First-principles data

β-WP$_2$; r²SCAN; largest W–ligand distance in the first coordination shell 2.507 angstrom
WTiSi$_2$ in Pmn2$_1$, -3.6% biaxial strain in the (010) plane; r²SCAN; largest W–ligand distance in the first coordination shell 2.562 angstrom; out-of-plane strain normal to (010) 3.941 %